First-principles data

Compound & Symmetry & Case & Theory & Remark & Result \\
\hline
Ba$_{6}$AgIn$_{5}$ & Cmmm, No. 65 & - & r²SCAN & - & absorption of a small sphere in water (400 to 700 nm) 32 μm²/μm³; absorption of a small sphere in water (700 to 1350 nm) 6.9 μm²/μm³ \\
Ba4AgCuO6 & Cmcm & - & r2SCAN+U & - & mean Bader charge (Ag) 0.47 e; mean Bader charge (Ba) 1.51 e; mean Bader charge (Cu) 1.06 e; mean Bader charge (O) -1.26 e \\
PtAl$_{4}$Ga & P4/mmm, No. 123 & - & HSE & - & lowest optical phonon at the zone centre (negative if imaginary) 112.2 cm⁻¹ \\
Fe$_{2}$Ni$_{9}$Ga & P4/mmm, No. 123 & - & r²SCAN & - & formation energy -0.18 eV/atom \\
La$_{4}$Ti$_{9}$Si$_{4}$O$_{30}$ & C2/m, No. 12 & - & r2SCAN+U & - & electrons per atom (filled shells, La 5d) 1.1; band centre from the Fermi level (filled shells, La 5d) -5.96 eV; electrons per atom (filled shells, La 4f) 0.2; band centre from the Fermi level (filled shells, La 4f) -4.94 eV; electrons per atom (filled shells, Ti 3d) 2.0; band centre from the Fermi level (filled shells, Ti 3d) -5.21 eV \\
EuBi$_{2}$O$_{4}$Cl & P4/mmm, No. 123 & - & r²SCAN & - & energy above hull 0.0 meV/atom; cohesive energy 4.44 eV/atom; density 8.13 g/cm³; formation energy with spin-orbit coupling -1.916 eV/atom \\
Nb$_{2}$TeS$_{3}$ & Pm, No. 6 & - & r2SCAN+rVV10 & - & electrons per atom (filled shells, Nb 4d) 4.1; electrons per atom (filled shells, Te 5s) 1.8; band centre from the valence band top (filled shells, Te 5s) -10.70 eV; electrons per atom (filled shells, Te 5p) 4.0; band centre from the valence band top (filled shells, Te 5p) -2.31 eV; electrons per atom (filled shells, S 3p) 4.4 \\
amorphous tin germanium indium oxide (Ge/(Sn+Ge+In) = 0.25, In/(Sn+Ge+In) = 0.14) & - & - & r2SCAN+rVV10 & a learned potential made the glass & harmonic heat capacity (500 K) 0.470 J/(g K); harmonic heat capacity (600 K) 0.487 J/(g K) \\
Nb$_{2}$Mn$_{3}$Mo & R$\bar{3}$m, No. 166 & - & r²SCAN & doubtful & density of states within about 0.2 eV of the Fermi level 0.705 states/eV per atom; spin polarisation near the Fermi level 32.99 %; largest spin moment on one atom 2.279 μB \\
(0 1 0)-oriented BaMnS$_{2}$ surface & Cmcm, No. 63 & S-terminated, with Ba beneath, from the bulk band edges & HSE & - & surface electron affinity 3.25 eV \\
Hg$_{2}$NiTeO$_{6}$ & R$\bar{3}$, No. 148 & neutral Hg vacancy, 40-atom supercell, referenced to the pure elements & HSE & not the ground state; doubtful: it includes the strain energy of another functional's geometry & formation energy 4.73 eV \\
FeCoC & P2/m, No. 10 & superlattice with a 1 + 1 repeat & GGA-PBEsol & - & mean distance from Co to its 3 nearest neighbours 1.878 Å; mean distance from Fe to its 3 nearest neighbours 1.899 Å \\
Co contact on AlGaAs$_{2}$ (110) & - & - & r2SCAN with HSE06 band edges & this method failed a lab check: a barrier's change between two contacts on one III–V crystal; this method failed a lab check: a barrier's change between two nitrides or other such compounds on Si or Ge & electron barrier 0.78 eV; hole barrier 0.96 eV \\
Na$_{2}$CrH$_{2}$F$_{8}$ & C2/m, No. 12 & - & r2SCAN+U & - & site moments (Cr) 1.63 μB \\
Pt$_{2}$Te$_{3}$ & R$\bar{3}$m, No. 166 & calculated at 600 K & r2SCAN+rVV10 & - & cubic forces at classical thermal displacements percent of harmonic 25; four phonon percent of heat carrying phonons scattering 13; tunnelling percent of conductivity 3 \\
CoAl5 & I4/mcm & - & r²SCAN & - & states at the Fermi level 0.25 per eV per atom \\